Simulation summary

NaPu(PO4)2 [C2/m] by r2SCAN shifted to the HSE06 gap => static refractive index n(0) 1.93, clamped-ion dielectric permittivity ε(∞) 3.73, refractive index at 589 nm 2.22, long-wavelength birefringence 0.081, optical birefringence at 589 nm 0.366, lowest photon energy with direct absorption coefficient α_dir ≥ 1 μm⁻¹ 2.04 eV
Cu5O4(PO4)2 [P-1] by r2SCAN shifted to the HSE06 gap => static refractive index n(0) 2.69, clamped-ion dielectric permittivity ε(∞) 7.23, refractive index at 589 nm 3.80, long-wavelength birefringence 0.648, optical birefringence at 589 nm 1.501, lowest photon energy with direct absorption coefficient α_dir ≥ 1 μm⁻¹ 1.74 eV
Cs3SbO3 [P213] by r2SCAN+rVV10 shifted to the HSE06 gap => static refractive index n(0) 1.84, clamped-ion dielectric permittivity ε(∞) 3.40, refractive index at 589 nm 1.90, Abbe's number 21, lowest photon energy with direct absorption coefficient α_dir ≥ 1 μm⁻¹ 4.29 eV, calculated E_onset − Eg 0.04 eV
Cd2ScSbO6 [R3] by r2SCAN shifted to the HSE06 gap => static refractive index n(0) 2.01, clamped-ion dielectric permittivity ε(∞) 4.04, refractive index at 589 nm 2.05, long-wavelength birefringence 0.041, optical birefringence at 589 nm 0.043, Abbe's number 33
europium aluminum sulfide (EuAl4S7) [Pmn2_1] by r2SCAN shifted to the HSE06 gap => static refractive index n(0) 2.01, clamped-ion dielectric permittivity ε(∞) 4.05, refractive index at 589 nm 2.06, long-wavelength birefringence 0.028, optical birefringence at 589 nm 0.032, Abbe's number 31
calcite-type vanadium borate by r2SCAN+U shifted to the HSE06 gap => static refractive index n(0) 1.99, clamped-ion dielectric permittivity ε(∞) 3.95, refractive index at 589 nm 2.05, long-wavelength birefringence 0.054, optical birefringence at 589 nm 0.053, Abbe's number 18
C18H22Cl4N6O4Pt [P-1] by r2SCAN+rVV10 shifted to the HSE06 gap => static refractive index n(0) 1.83, clamped-ion dielectric permittivity ε(∞) 3.36, refractive index at 589 nm 1.89, long-wavelength birefringence 0.306, optical birefringence at 589 nm 0.351, Abbe's number 19
Co3Sn(PO4)4 [Pm] by r2SCAN+U shifted to the HSE06 gap => static refractive index n(0) 1.92, clamped-ion dielectric permittivity ε(∞) 3.68, refractive index at 589 nm 2.12, long-wavelength birefringence 0.160, optical birefringence at 589 nm 0.301, lowest photon energy with direct absorption coefficient α_dir ≥ 1 μm⁻¹ 1.74 eV
Cu4CdZnSn2S8 [P-42m] by r2SCAN shifted to the HSE06 gap => static refractive index n(0) 2.80, clamped-ion dielectric permittivity ε(∞) 7.86, refractive index at 589 nm 3.04, long-wavelength birefringence 0.153, optical birefringence at 589 nm 0.167, lowest photon energy with direct absorption coefficient α_dir ≥ 1 μm⁻¹ 1.16 eV
SrRuO4F [C2/m] by r2SCAN shifted to the HSE06 gap => static refractive index n(0) 2.01, clamped-ion dielectric permittivity ε(∞) 4.04, refractive index at 589 nm 2.03, long-wavelength birefringence 0.098, optical birefringence at 589 nm 0.279, lowest photon energy with direct absorption coefficient α_dir ≥ 1 μm⁻¹ 1.70 eV
C16H22N4NiO10S2 [P-1] by r2SCAN+rVV10 shifted to the HSE06 gap => static refractive index n(0) 1.71, clamped-ion dielectric permittivity ε(∞) 2.94, refractive index at 589 nm 1.75, long-wavelength birefringence 0.159, optical birefringence at 589 nm 0.187, Abbe's number 25
CsTl3(SeO3)2 [P-3] by r2SCAN shifted to the HSE06 gap => static refractive index n(0) 2.00, clamped-ion dielectric permittivity ε(∞) 4.00, refractive index at 589 nm 2.07, long-wavelength birefringence 0.069, optical birefringence at 589 nm 0.064, Abbe's number 20
KSr2LaSe4 [P2/m] by r2SCAN+rVV10 shifted to the HSE06 gap => static refractive index n(0) 2.26, clamped-ion dielectric permittivity ε(∞) 5.10, refractive index at 589 nm 2.41, long-wavelength birefringence 0.086, optical birefringence at 589 nm 0.115, lowest photon energy with direct absorption coefficient α_dir ≥ 1 μm⁻¹ 3.16 eV
lead chromium fluoride (Pb2CrF7) [P2_1/c] by r2SCAN+U shifted to the HSE06 gap => static refractive index n(0) 1.72, clamped-ion dielectric permittivity ε(∞) 2.97, refractive index at 589 nm 1.75, long-wavelength birefringence 0.016, optical birefringence at 589 nm 0.017, Abbe's number 47
C4H6CdN8S2 [P2_1/c] by r2SCAN+rVV10 shifted to the HSE06 gap => static refractive index n(0) 1.89, clamped-ion dielectric permittivity ε(∞) 3.59, refractive index at 589 nm 1.94, long-wavelength birefringence 0.186, optical birefringence at 589 nm 0.208, Abbe's number 26
rubidium gadolinium indium oxide (Rb2GdInO4) [P-3m1] by r2SCAN shifted to the HSE06 gap => static refractive index n(0) 1.89, clamped-ion dielectric permittivity ε(∞) 3.59, refractive index at 589 nm 1.93, long-wavelength birefringence 0.078, optical birefringence at 589 nm 0.084, Abbe's number 31